* KNaBi2Hf4O12 (space group Pmm2), -1% biaxial strain in the (100) plane: DFT-PBEsol maximum first-shell O–neighbour separation r_max 2.190 Å, out-of-plane strain ε⊥ for the (100) orientation 0.806 %
* α-iron(II) sulfate (space group #63), ε_[100] = +1.2%, uniaxial: DFT-PBE maximum first-shell O–neighbour separation r_max 1.513 Å, average lateral strain -0.524 %